Simulation summary

HSE06 with spin-orbit coupling gives tetragonal ordered MgSe0.2S0.8 in I4/mmm an electron density-of-states effective mass on the n side of 0.71 mₑ and a calculated difference between the lowest direct and fundamental band gaps (E_dir − Eg) of 0.14 eV.